Mg3GeN (Pm-3m) / r2SCAN / ω<sub>log</sub> (r2SCAN) 22.6 meV / London magnetic penetration depth of the defect-free crystal from r2SCAN 58 nm / r2SCAN superconducting coherence length in the clean limit 111 nm / relative spread of the superconducting gap Δ<sub>k</sub> across the Fermi surface in r2SCAN 38 % / r2SCAN product λ⟨ω²⟩ of EPC constant and mean square phonon frequency 545 meV²
YMgPb (I4/mmm) / r2SCAN / ω<sub>log</sub> (r2SCAN) 13.1 meV / r2SCAN product λ⟨ω²⟩ of EPC constant and mean square phonon frequency 50 meV²
Li<sub>2</sub>Ti<sub>3</sub>Ag<sub>4</sub>Cd (P4/mmm) / r2SCAN / ω<sub>log</sub> (r2SCAN) 15.4 meV / London magnetic penetration depth of the defect-free crystal from r2SCAN 55 nm / r2SCAN superconducting coherence length in the clean limit 569 nm / relative spread of the superconducting gap Δ<sub>k</sub> across the Fermi surface in r2SCAN 126 % / r2SCAN product λ⟨ω²⟩ of EPC constant and mean square phonon frequency 212 meV² / thermodynamic critical field μ₀H_c(T = 0 K) 8 mT
MgTiRhIr (F-43m) / r2SCAN / ω<sub>log</sub> (r2SCAN) 17.3 meV / r2SCAN product λ⟨ω²⟩ of EPC constant and mean square phonon frequency 14 meV²